Simulation summary

Sr2MgRhO6 (I4/m) by DFT-PBEsol (remark: not the ground state) => net moment per formula unit 2.18 μB
BiFe2O6Sc (R3, No. 146) by DFT-PBE (remark: other calculations of this phase find no net moment) => magnetic moment per formula unit 6.0 μB
Co2RuSi (Fm-3m) by DFT (LDA) (remark: another spin order may be lower) => magnetic moment 3.16 μB per formula unit
Cl6CuNiRb2 (P-3m1, No. 164) by TM (remark: another spin order may be lower) => total spin moment 3.0 μB/formula unit
Er5Ni2Ru4Si4Sn4Te2 (I4/mmm, No. 139) by DFT (r2SCAN) (remark: 4f moments left out) => net moment 0.00 μB/formula unit
As4Ni8Pd3 (Fm-3m, No. 225) by DFT (r2SCAN) => total magnetic moment 0.00 μB/formula unit
Fe3GaO9Rh2 (P63/mcm, No. 193) by r²SCAN+U (remark: the magnetic order is undecided) => total magnetic moment 5.00 μB/formula unit
CEuGeRu2 (Cmcm, No. 63) by PBE+U (remark: another spin order may be lower) => total magnetic moment 6.91 μB per formula unit
NbSe4Ti (P2/m, No. 10) by DFT (r2SCAN) => total magnetic moment 0.00 μB per formula unit
AlAsS2Zn2 (P3m1, No. 156) by DFT (r2SCAN) => magnetic moment 0.00 μB per formula unit
Au4Ga4Sr3 (Immm, No. 71) by DFT (r2SCAN) => M_tot 0.00 μB per formula unit
Cs2GeSe3 (C2/m, No. 12) by DFT-PBE => magnetic moment 0.00 μB/formula unit
BrCsF4Pb2 (P-3m1, No. 164) by hybrid DFT (HSE06) => net moment 0.00 μB/formula unit
AlMn2Si3Sn3 (Cmcm, No. 63) by DFT (r2SCAN) => total spin moment 0.00 μB/formula unit
FeCoPtNi (Pmmm) by DFT-PBEsol => magnetic moment per formula unit 5.59 μB
AgCo (P4/mmm, No. 123) by DFT-PBEsol (remark: another spin order may be lower) => net magnetic moment 1.7 μB/formula unit
HfFeSb (P63mc) by hybrid DFT (HSE06) (remark: another spin order may be lower) => magnetic moment 1.81 μB/formula unit
Co3MnY2 (P63/mmc, No. 194) by DFT (r2SCAN) => magnetic moment 6.83 μB/formula unit
CuFeGa2Ir2Ti2 (P-4m2, No. 115) by DFT-PBEsol (remark: other calculations of this phase find no net moment) => total magnetic moment per formula unit 0.97 Bohr magnetons
Ag3KLa20S32 (I-4, No. 82) by r²SCANh => net magnetic moment 0.00 μB/formula unit
As24Ga31MoSb8 (Cm, No. 8) by r²SCAN+rVV10 => magnetic moment 0.00 μB per formula unit
Ca3CuN2S (P4/mmm, No. 123) by HISS (remark: another spin order may be lower) => total spin moment 1.00 μB/formula unit
MnRu2Te (Fm-3m, No. 225) by DFT-PBE => total spin moment per formula unit 4.85 μB
As2Ga4KNi (R-3m, No. 166) by DFT-PBEsol => magnetic moment per formula unit 0.00 μB
Pt3Rh4 (Imm2, No. 44) by DFT (r2SCAN) => magnetic moment 0.00 μB/formula unit
PbPo (Fm-3m) by optB86b-vdW => total magnetic moment 0.00 μB per formula unit
AsCuO4 (P42/m, No. 84) by DFT (r2SCAN) => total magnetic moment per formula unit 0.00 μB
CMn3Nb3 (Fd-3m, No. 227) by DFT-PBEsol => magnetic moment per formula unit 2.69 μB
CaGdPTe (R3m) by hybrid DFT (HSE06) (remark: another spin order may be lower) => magnetic moment 7.0 μB per formula unit
KNdTe4 (P4/nbm) by DFT-PBE (remark: 4f moments left out) => magnetic moment per formula unit 0.00 μB
LaScMn6Rh6P8 (P-6m2) by OFR2 (remark: another spin order may be lower) => total spin moment per formula unit 7.00 μB
As4CdRh6 (P-6m2, No. 187) by DFT (r2SCAN) => total magnetic moment 0.00 μB per formula unit